Q: What does r2SCAN meta-GGA give for Ga$_{2}$HfNi (I4mm, #107)?
A: The interband ε$_{2}$ at 0.5 eV is 59, the interband ε$_{2}$ at 0.75 eV is 37, the interband ε$_{2}$ at 1 eV is 36, the interband ε$_{2}$ at 1.25 eV is 29, the interband ε$_{2}$ at 1.5 eV is 25 and the interband ε$_{2}$ at 2 eV is 23.

Task: estimate the r2SCAN meta-GGA result for Ag$_{2}$Y$_{3}$Zn$_{9}$ (Immm, #71).
Answer: interband ε$_{2}$ at 3 eV 8.8 and interband ε$_{2}$ at 5 eV 6.9